Calculated properties

crystal & symmetry & system & theory & lowest optical-branch frequency at the BZ center (negative for an imaginary mode) [1/cm] \\
\hline
In$_{2}$Mg$_{6}$N & No. 225 & - & PET-OMat-S (machine-learned potential) & 85.97 \\
CaHfIrAl & F-43m & - & PET-MAD-S 1.6 (machine-learned potential) & 127.9 \\
Al$_{6}$Co$_{3}$NiTi$_{2}$ & No. 107 & - & PET-OMAD-S (machine-learned potential) & 149.2 \\
Lu3Ni2Au & P4/mmm & - & MACE-MPA-0 (machine-learned potential) & 29.25 \\
LiAgAl2S4 & I-4 & - & PET-MAD-S 1.6 (machine-learned potential) & 67.05 \\
MgRhSc & No. 107 & - & optPBE-vdW & 169.0 \\
Al$_{2}$AsGa$_{2}$N$_{3}$ & No. 8 & - & DFT-PBEsol & 92.59 \\
Cu$_{3}$In$_{3}$Se$_{8}$Si & No. 81 & - & DFT-HSE06 & 51.94 \\
β-Mo$_{2}$N & - & - & PET-OMat-S (machine-learned potential) & -65.75 \\
S$_{7}$SeSn$_{3}$Zr & No. 156 & - & r²SCAN+D3(BJ) & 18.13 \\
downeyite (O$_{2}$Se) & - & +2.25% shear, axes [110] and [001] & r²SCAN+D3(BJ) & 47.99 \\
β1-AlCu$_{3}$ & - & -1% uniaxial strain parallel to [001] & DFT-PBEsol & 161.4 \\